DFT results

Formula & Space group & Theory & Remark & Result \\
\hline
matlockite-type lead fluoroiodide & - & HSE06+D3 & - & volume of the unit cell 151.7 Å³; number of atoms in the cell 6 \\
Zr$_2$IrAu & Pmc2$_1$ & HSE06 & - & volume of the unit cell (8 atoms) 154.0 Å³ \\
MgZnO$_2$ & Pm & LDA & doubtful: the cell isn't fully relaxed & volume of the unit cell 186.3 Å³; number of atoms in the cell 16; volume per atom 11.64 Å³ \\
wurtzite AlP & P63mc & LDA & - & volume of the unit cell 80.36 Å³; number of formula units Z 2; volume per atom 20.09 Å³ \\
Ge6S5Se & P-3m1 & MACE-MPA-0 (machine-learned potential) & - & volume of the unit cell (12 atoms) 248.2 Å³ \\
CsIrS2 & No. 194 & r²SCAN & - & volume of the unit cell (8 atoms) 178.8 Å³ \\
Ni$_3$Sn & Fm-3m & r²SCAN & - & volume of the unit cell (16 atoms) 201.6 Å³ \\
SrCd$_2$Bi$_2$ & P-3m1 & BEEF-vdW & - & volume of the unit cell (5 atoms) 173.8 Å³; volume per atom 34.77 Å³ \\
Zn$_2$SeS & P-4m2 & LDA & - & volume of the unit cell 80.87 Å³; number of formula units Z 1 \\
molybdenum disulfide (MoS$_2$) & P4$_2$/nmc & rev-vdW-DF2 & - & volume of the unit cell (6 atoms) 139.7 Å³ \\
TaNb$_3$Mo$_4$ & Pmm2 & r²SCAN & - & volume of the unit cell 136.3 Å³; number of formula units Z 1 \\
Pb8SSe3Te4 & R-3m & PET-MAD-S 1.6 (machine-learned potential) & - & volume of the unit cell (hexagonal axes) 1535 Å³; number of atoms in the cell 48; volume per atom 31.98 Å³ \\
FeSc$_3$O$_6$ & Ibca & r2SCAN+U & - & volume of the unit cell (80 atoms) 924.0 Å³ \\
rock-salt tungsten carbide & - & PBEsol & - & volume of the unit cell (Z = 4) 82.05 Å³ \\
L12 PdAu$_3$ & - & PBEsol & - & volume of the unit cell 65.23 Å³; number of atoms in the cell 4 \\
PTeS$_3$ & P2$_1$/c & r2SCAN+rVV10 & - & volume of the unit cell (Z = 4) 530.2 Å³ \\